{"formula": "MgTe", "sg": "Fm-3m", "xc": "BLYP+D3(BJ)", "cell volume V [Å³]": 202.0, "number of formula units Z": 4}
{"formula": "Li5O8V3", "sg": "F222", "xc": "DFT (r2SCAN)", "cell volume V (Z = 4) [Å³]": 535.7}
{"formula": "Ge4O32RhSbSn10", "sg": "P1", "xc": "hybrid DFT (HSE06)", "cell volume V (48 atoms) [Å³]": 536.6, "volume per atom [Å³]": 11.18}
{"formula": "MgO4SnZn", "sg": "Imma", "xc": "SevenNet-l3i5 (machine-learned potential)", "cell volume V [Å³]": 332.0, "number of atoms in the cell": 28}
{"formula": "Ca3N2OZn", "sg": "P4/mmm", "xc": "DFT (PBEsol)", "cell volume V [Å³]": 104.7, "number of formula units Z": 1}
{"formula": "B2F8Ta", "sg": "C2/m", "xc": "r2SCAN+rVV10", "cell volume V [Å³]": 292.4, "number of atoms in the cell": 22}
{"formula": "LuClI2", "sg": "P21/m", "xc": "r2SCAN+D3(BJ)", "cell volume V [Å³]": 274.9, "number of formula units Z": 2}
{"formula": "Al2Au2STe3", "sg": "P1", "xc": "PET-OMAD-S+D3(BJ) (machine-learned potential)", "cell volume V [Å³]": 193.8, "number of formula units Z": 1, "volume per atom [Å³]": 24.23}
{"formula": "Ag2MgSe4", "sg": "I41/a", "xc": "TM", "cell volume V [Å³]": 608.6, "number of formula units Z": 4}
{"formula": "rock-salt SeY", "xc": "DFT (PBEsol)", "cell volume V (Z = 4) [Å³]": 184.0, "volume per atom [Å³]": 22.99}
{"formula": "IrKSe2", "sg": "P-3m1", "xc": "DFT (PBEsol)", "cell volume V (Z = 1) [Å³]": 90.77, "volume per atom [Å³]": 22.69}
{"formula": "Mn2ReFeB4", "sg": "Pm", "xc": "PET-OMat-S (machine-learned potential)", "cell volume V (Z = 1) [Å³]": 70.46}